TaNiBe in Imma was studied in DFT (r2SCAN), where its unit cell volume equals 143.8 Å³ and its number of formula units Z equals 4.
tetragonal ZrTiFe₂Co₄ in P4/mmm, No. 123 was studied in DFT (r2SCAN), where its unit cell volume equals 105.4 Å³ and its number of formula units Z equals 1.